[PBEsol] tetragonal CoRh6Pt in P4/mmm, No. 123: formation energy = 0.02 eV/atom
[HSE06] SiNO glass (atomic ratio Si:N:O = 40:40:20), Re substituting for Si (Re_Si) (remark: this method missed its lab check in oxides; a learned potential made the glass; only 3 of 6 sites gave a value): standard deviation over sites of the vertical level above valence band (charge +2 to +1) = 0.31 eV
[HSE06] Zn5Te4S in Imm2, temperature: 300: lattice thermal conductivity along c at 300 K by the Boltzmann equation in HSE06 = 7.91 W/(m K)
[r2SCAN+rVV10] monoclinic MgH2Cl2 in C2/m, No. 12: nearest neighbours (H–H) = 0.74 Å, nearest neighbours (Mg–Cl) = 2.50 Å